Calculated properties

RhRbCs2F6 (Fm-3m)
functional: hybrid DFT (HSE06)
computed VBM–CBM gap: 4.69 eV

Zn2SnCdTe4 (I-4), -1.5% strain applied along the [001] axis
functional: DFT-PBEsol
remark: without LO-TO splitting
maximum zone-center phonon frequency (no LO-TO splitting): 178 cm⁻¹

MoW3Se4S4 (P-6m2)
functional: r2SCAN+rVV10
electron occupation of the 5d subshell per tungsten atom: 4.9
normalized first moment of the occupied W 5d projected density of states about the VBM: -3.71 eV
electron occupation of the 4d subshell per molybdenum atom: 5.3
normalized first moment of the occupied Mo 4d projected density of states about the VBM: -2.97 eV
electron occupation of the 4p subshell per selenium atom: 4.2
normalized first moment of the occupied Se 4p projected density of states about the VBM: -3.55 eV

BaSi2O2N2 (Pbcn), (010) slab, top layer N, then Si, from the bulk band edges
functional: hybrid DFT (HSE06)
surface ionization energy: 5.53 eV